Within r²SCAN+U, the (100) surface of CrO₆PdTi (P4₂nm, tetragonal) (on: cation) is found to have an adsorption energy of CO on a metal or metalloid ion of -0.99 eV and an adsorption energy of H2O on a metal or metalloid ion of -1.70 eV.